{"formula": "MgNbN2", "sg": "P63/mmc", "xc": "r2SCAN", "volume of the unit cell (8 atoms) [Å³]": 82.96}
{"formula": "α-zirconium", "sg": "P6₃/mmc", "xc": "r2SCAN", "volume of the unit cell (2 atoms) [Å³]": 47.00}